Computed values

* Y₃Rh₂Pd (P4/mmm, tetragonal): r2SCAN optical absorption per unit volume of a small spherical particle in water between 400 and 700 nm 26 μm²/μm³, optical absorption per unit volume of a small spherical particle in water between 700 and 1350 nm 6.3 μm²/μm³
* NiSbAs (Pmn21): r2SCAN Ni 3d contribution to N(EF) in states per eV per Ni atom 0.47, Sb 5s contribution to N(EF) in states per eV per Sb atom 0.066, Sb 5p contribution to N(EF) in states per eV per Sb atom 0.28, As 4s contribution to N(EF) in states per eV per As atom 0.061, As 4p contribution to N(EF) in states per eV per As atom 0.32
* Ta₄RhSi (P4/mcc, tetragonal): r2SCAN L* value 78, a* value 2, b* coordinate in CIELAB colour space -1, C*ab 2
* InAlBAs3 (Cm): evGW0@r²SCAN theoretical direct band gap 1.307 eV
* YSe₂ (P2₁/c, monoclinic): HSE06 + spin-orbit coupling relaxation-time-normalized electrical conductivity of the undoped crystal along its most conductive axis at room temperature 0.00021 ×10¹⁸ per Ω m s, relaxation-time-normalized electrical conductivity of the undoped crystal along its most conductive axis at 600 K 0.10 ×10¹⁸ per Ω m s, relaxation-time-normalized electrical conductivity of the undoped crystal along its most conductive axis at 900 K 0.96 ×10¹⁸ per Ω m s, second-largest principal value of intrinsic σ/τ at room temperature 0.00011 ×10¹⁸ per Ω m s, second-largest principal value of intrinsic σ/τ at 600 K 0.057 ×10¹⁸ per Ω m s, second-largest principal value of intrinsic σ/τ at 900 K 0.56 ×10¹⁸ per Ω m s
* C15H15IN2O4 (Cc): r²SCAN+rVV10 minimum carbon–iodine bond distance d_min 2.10 Å
* Ca₃SbP (R3c, rhombohedral): r²SCAN + spin-orbit coupling valence-band spin splitting 31 meV, VB spin-splitting coefficient α 0.31 eV Å, spin splitting of the conduction band 1 meV
* Cu5O2(AsO4)2 (P-1), (001) surface, ending in Cu over O, from the bulk band edges: r2SCAN valence band maximum below the vacuum level 6.2 eV
* Nb₃Ru (110) (Fm3̄m, cubic): r²SCAN+rVV10 surface formation energy 2.9 J/m2
* Ca5InSi2 (Fmmm), neutral Si interstitial, 32-atom cell: MS0 DOS within ~0.4 eV of EF 0.486 states/eV per atom
* Mg₂Ge₃O₈ (C2/m, monoclinic): r2SCAN E_hull 37 meV atom⁻¹, cohesive energy Ec 5.10 eV atom⁻¹, D_calc 4.88 g/cm^3
* LaPd₄Zn (Cmmm, orthorhombic): PBEsol+DMFT largest persistent d-electron local moment in the paramagnet 0.004 μB, maximum short-time (τ = 0) d-shell moment 0.609 μB, quasiparticle mass renormalisation 1.006
* LiNiZnGa (F4̄3m, cubic): r2SCAN imaginary part of the interband dielectric function at 0.5 eV 20, imaginary part of the interband dielectric function at 0.75 eV 21, imaginary part of the interband dielectric function at 1 eV 8.1, imaginary part of the interband dielectric function at 1.25 eV 4.6, imaginary part of the interband dielectric function at 1.5 eV 4.5, imaginary part of the interband dielectric function at 2 eV 9.5
* Ag₂GeF₆ (P2₁/c, monoclinic): r2SCAN second-order elastic constant C44 7.1 GPa, second-order elastic constant C55 6.3 GPa, second-order elastic constant C66 4.4 GPa, second-order elastic constant C15 -2.0 GPa, second-order elastic constant C25 -4.5 GPa, second-order elastic constant C35 -3.9 GPa
* Al0.75Ga0.25As0.1875P0.625Sb0.1875/Si0.125Ge0.875 on GaAs(110): HSE06 + spin-orbit coupling (remark: this method failed a lab check: barrier for electrons) conduction band offset Ec(Si₀.₁₂₅Ge₀.₈₇₅) − Ec(Al₀.₇₅Ga₀.₂₅As₀.₁₈₇₅P₀.₆₂₅Sb₀.₁₈₇₅) 0.008 eV
* LaNi2In2 (P4/nmm): r2SCAN net spin moment 0.0 μB per atom